First-principles data

With r²SCAN, we obtain for CaCo2As2 (I4/mmm) a Fermi-level DOS projected onto Ca 3d orbitals (per eV per Ca atom) of 0.24, a Fermi-level DOS projected onto Co 3d orbitals (per eV per Co atom) of 0.62, a Fermi-level DOS projected onto As 4s orbitals (per eV per As atom) of 0.028 and a Fermi-level DOS projected onto As 4p orbitals (per eV per As atom) of 0.22.
Calculations on Y12Ni5Al (Immm) with r²SCAN yield a Fermi-level DOS projected onto Y 4d orbitals (per eV per Y atom) of 0.93, a Fermi-level DOS projected onto Ni 3d orbitals (per eV per Ni atom) of 0.36 and a Fermi-level DOS projected onto Al 3p orbitals (per eV per Al atom) of 0.55.
With r²SCAN, we obtain for SrPt2Al (Pnma) a Fermi-level DOS projected onto Sr 4d orbitals (per eV per Sr atom) of 0.20, a Fermi-level DOS projected onto Pt 5d orbitals (per eV per Pt atom) of 0.17 and a Fermi-level DOS projected onto Al 3p orbitals (per eV per Al atom) of 0.33.
Calculations on YRh3SiB (P-6m2) with r²SCAN yield a Fermi-level DOS projected onto Y 4d orbitals (per eV per Y atom) of 0.30, a Fermi-level DOS projected onto Rh 4d orbitals (per eV per Rh atom) of 0.27, a Fermi-level DOS projected onto Si 3p orbitals (per eV per Si atom) of 0.17 and a Fermi-level DOS projected onto B 2p orbitals (per eV per B atom) of 0.20.
Calculations on EuIr2B2 (Fddd) with r²SCAN yield a Fermi-level DOS projected onto Eu 5d orbitals (per eV per Eu atom) of 0.15, a Fermi-level DOS projected onto Eu 4f orbitals (per eV per Eu atom) of 1.09, a Fermi-level DOS projected onto Ir 5d orbitals (per eV per Ir atom) of 0.14 and a Fermi-level DOS projected onto B 2p orbitals (per eV per B atom) of 0.093.
Calculations on Ta4CoRh5 (P-1) with r²SCAN yield a Fermi-level DOS projected onto Ta 5d orbitals (per eV per Ta atom) of 0.95, a Fermi-level DOS projected onto Co 3d orbitals (per eV per Co atom) of 0.60 and a Fermi-level DOS projected onto Rh 4d orbitals (per eV per Rh atom) of 0.47.
Calculations on Ca2Co7 (R-3m) with r²SCAN yield a Fermi-level DOS projected onto Ca 3d orbitals (per eV per Ca atom) of 0.18 and a Fermi-level DOS projected onto Co 3d orbitals (per eV per Co atom) of 0.47.
With r²SCAN, we obtain for Mg4In2Bi (Cmcm) a Fermi-level DOS projected onto In 5s orbitals (per eV per In atom) of 0.097, a Fermi-level DOS projected onto In 5p orbitals (per eV per In atom) of 0.47, a Fermi-level DOS projected onto Bi 6s orbitals (per eV per Bi atom) of 0.024 and a Fermi-level DOS projected onto Bi 6p orbitals (per eV per Bi atom) of 0.43.